Computed values

ZnMoO4 [P2/c], +3% uniaxial strain along [001], other dimensions held / r²SCAN / minimum optical phonon frequency ω_min at the Γ point (imaginary modes negative): 71.63 cm^-1
Heusler Co2TiSi / HSE / minimum optical phonon frequency ω_min at the Γ point (imaginary modes negative): 250.3 cm^-1
NaKH2 [R3m] / SevenNet-0 (machine-learned potential) / minimum optical phonon frequency ω_min at the Γ point (imaginary modes negative): 24.79 cm^-1
CuAuLa2 [Fm-3m, #225] / MACE-MPA-0 (machine-learned potential) / minimum optical phonon frequency ω_min at the Γ point (imaginary modes negative): 39.94 cm^-1
Ga4InSb5 [I-4, #82] / PET-OMAD-S (machine-learned potential) / minimum optical phonon frequency ω_min at the Γ point (imaginary modes negative): 54.27 cm^-1 / average lattice thermal conductivity at room temperature: 12.17 W m-1 K-1 / lattice contribution to the thermal conductivity normal to the c axis at room temperature: 12.37 W m-1 K-1 / c-axis lattice thermal conductivity at room temperature: 11.78 W m-1 K-1 / average lattice thermal conductivity of the isotopically pure crystal at room temperature: 12.27 W m-1 K-1; vs experiment: Ga0.8In0.2Sb (alloy, F-43m): thermal conductivity = 0.068 W/(cm K), or 6.8 W/(m K) (polycrystal, 300 K)
Ga3B2As4Sb [R3m, #160] / PET-OMat-S+D3(BJ) (machine-learned potential) / minimum optical phonon frequency ω_min at the Γ point (imaginary modes negative): 43.42 cm^-1 / average lattice thermal conductivity at room temperature: 21.56 W m-1 K-1 / lattice contribution to the thermal conductivity normal to the c axis at room temperature: 24.65 W m-1 K-1 / c-axis lattice thermal conductivity at room temperature: 15.39 W m-1 K-1 / average lattice thermal conductivity of the isotopically pure crystal at room temperature: 22.11 W m-1 K-1
Cd3S2Se [Immm, #71] / r²SCAN / minimum optical phonon frequency ω_min at the Γ point (imaginary modes negative): 61.86 cm^-1
In2Al3As3Bi2 [Imm2, #44] / r²SCAN / minimum optical phonon frequency ω_min at the Γ point (imaginary modes negative): 24.87 cm^-1
Ti2Hf2As [P-3m1, #164] / GGA-PBEsol / minimum optical phonon frequency ω_min at the Γ point (imaginary modes negative): 77.14 cm^-1
Ag2SrSe2 [P-3m1, #164] / LDA / minimum optical phonon frequency ω_min at the Γ point (imaginary modes negative): 50.34 cm^-1
AlIn3AsSb3 [Pm, #6] / MACE-MPA-0 (machine-learned potential) / minimum optical phonon frequency ω_min at the Γ point (imaginary modes negative): 34.77 cm^-1
Al4N3P [Pm, #6], under biaxial strain of +3% in the (001) plane, other dimensions fixed / GGA-PBEsol / minimum optical phonon frequency ω_min at the Γ point (imaginary modes negative): 159.7 cm^-1
PtHfSSe3 [P3m1, #156] / rVV10 / minimum optical phonon frequency ω_min at the Γ point (imaginary modes negative): 23.26 cm^-1
Zn3CdS4 [P-4m2, #115] / Stillinger-Weber (force field) / minimum optical phonon frequency ω_min at the Γ point (imaginary modes negative): 69.25 cm^-1
RhV [P2/m, #10], (001) in-plane biaxial strain of +1% / GGA-PBEsol / minimum optical phonon frequency ω_min at the Γ point (imaginary modes negative): 115.9 cm^-1
GaSc2P [Cmcm, #63], (001) in-plane biaxial strain of -1% / GGA-PBEsol / minimum optical phonon frequency ω_min at the Γ point (imaginary modes negative): 78.58 cm^-1
LuY5N6 [C2/m, #12] / PET-MAD-S 1.6 (machine-learned potential) / minimum optical phonon frequency ω_min at the Γ point (imaginary modes negative): 118.8 cm^-1 / average lattice thermal conductivity at room temperature: 11.17 W m-1 K-1 / average lattice thermal conductivity of the isotopically pure crystal at room temperature: 11.17 W m-1 K-1
Sr3Se2Te [P-3m1, #164] / SOGGA / minimum optical phonon frequency ω_min at the Γ point (imaginary modes negative): 72.34 cm^-1
Cd2Sn2As2BiSb [C2, #5], +2.4% axial strain along [100] at fixed cross-section / SevenNet-l3i5+D3(BJ) (machine-learned potential) / minimum optical phonon frequency ω_min at the Γ point (imaginary modes negative): 31.52 cm^-1
AlCo7 [Fm-3m, #225] / HSE / minimum optical phonon frequency ω_min at the Γ point (imaginary modes negative): 139.4 cm^-1
CuGdO2 [P6_3/mmc, #194], pressure: 4.5 GPa / rigid-ion Morse (force field) (remark: doubtful: it relaxed to a cell whose proportions differ from the given one's by over 8%) / minimum optical phonon frequency ω_min at the Γ point (imaginary modes negative): -38.71 cm^-1
Ni2CoFe [P4/mmm, #123], (001) in-plane biaxial strain of -1% / HSE / minimum optical phonon frequency ω_min at the Γ point (imaginary modes negative): 198.8 cm^-1
trigonal BaSi2 [P-3m1, #164], sheared by +1.8% between the [0001] and [1-100] axes / PET-MAD-S 1.6 (machine-learned potential) / minimum optical phonon frequency ω_min at the Γ point (imaginary modes negative): 128.1 cm^-1
In3ZrHf2Mg6 [C2/m, #12], pressure: 8 GPa / GGA-PBEsol / minimum optical phonon frequency ω_min at the Γ point (imaginary modes negative): 84.10 cm^-1